Simulation summary

| Compound | Symmetry | Case | Method | Remark | Result |
|---|---|---|---|---|---|
| Pd9Sc2Ta | P4/mmm, no. 123 | - | r²SCAN | - | unscreened Drude plasma frequency ħω_p 3.32 eV; energy of the lowest-lying plasmon 9.21 eV; absorptance averaged over the solar spectrum in the opaque limit 44 %; daylight transmittance of a 10 nm film 10 %; spectral width of the hyperbolic regime 0.00 eV; ⟨ε_2^inter⟩ (800–2500 nm) 11 |
| Cd3S4Zn | P3m1, no. 156 | - | r²SCAN | - | lowest q = 0 optical phonon frequency ν_opt (minus sign if imaginary) 34.61 cm^-1; lattice thermal conductivity at 300 K, averaged over x, y and z 8.203 W/m-K; in-plane (⊥ c) lattice thermal conductivity at 300 K 8.491 W/m-K; c-axis κ_lat at 300 K 7.627 W/m-K; Tr(κ_L)/3 at 300 K with zero isotopic mass variance 8.511 W/m-K |
| BaPd4Sn2 | I4/mcm, no. 140 | - | r²SCAN | - | Fermi-level DOS including spin-orbit effects 0.42 per eV per atom |
| SeTe2 | P6_3mc, no. 186 | Se monovacancy | r²SCAN+rVV10 with HSE06 band edges | further charges may be stable | transition level ε(0/2+) measured from the VBM 0.60 eV; transition level ε(0/2+) measured down from the CBM 0.21 eV |
| Hg3SSe2 | Cc, no. 9 | - | r²SCAN + spin-orbit coupling | The undoped crystal's own electrons and holes change the coefficient by 10 μV/K or more up to 10¹⁹ per cm³ at 300 K, up to 10²⁰ at 600 K and up to 10²⁰ at 900 K, and the second set's often at heavier doping and lower temperature too. Those values, of which some even have their sign reversed, hang on the gap, and on giving electrons and holes the same relaxation time. r2SCAN can close a real gap. HSE06 gives these bands no gap | undoped electrical conductivity over relaxation time along the best-conducting direction at 300 K 0.92 ×10¹⁸ per Ω m s; undoped electrical conductivity over relaxation time along the best-conducting direction at 600 K 2.4 ×10¹⁸ per Ω m s; undoped electrical conductivity over relaxation time along the best-conducting direction at 900 K 4.2 ×10¹⁸ per Ω m s; undoped electrical conductivity normalised by relaxation time τ (second principal axis, 300 K) 0.89 ×10¹⁸ per Ω m s; undoped electrical conductivity normalised by relaxation time τ (second principal axis, 600 K) 2.3 ×10¹⁸ per Ω m s; undoped electrical conductivity normalised by relaxation time τ (second principal axis, 900 K) 4.2 ×10¹⁸ per Ω m s |
| (112) cristobalite-type boron orthophosphate surface | - | outermost layer half a layer of O, subsurface BP, from the bulk band edges | r²SCAN | - | conduction band minimum below the vacuum level 3.08 eV |
| ClCs2Cu | Cmcm, no. 63 | - | PET-MAD-S 1.6 (machine-learned potential) | - | lowest q = 0 optical phonon frequency ν_opt (minus sign if imaginary) 16.00 cm^-1 |
| Ag5Pd2 | C2/m, no. 12 | - | r²SCAN | - | imaginary part of the interband dielectric function at 0.5 eV 35; imaginary part of the interband dielectric function at 0.75 eV 15; imaginary part of the interband dielectric function at 1 eV 10; imaginary part of the interband dielectric function at 1.25 eV 8.5; imaginary part of the interband dielectric function at 1.5 eV 10; imaginary part of the interband dielectric function at 2 eV 11 |
| LaO6Ra2Sb | R-3, no. 148 | +0.75% uniaxial strain along [11-20] | r²SCAN | - | uniaxial stress (tension positive) 1.110 GPa |
| La5NiTe2 | Pbam | (100) surface, 12.1 Å film | HSE06 | - | WF 2.73 eV |
| Mo6GeSi | Pm-3 | - | r²SCAN | - | λ 0.447; 300 K electron mean free path 6.974 nm |
| Ag6F12Tl | R-3, no. 148 | - | HSE06 | - | theoretical bandgap 0.34 eV |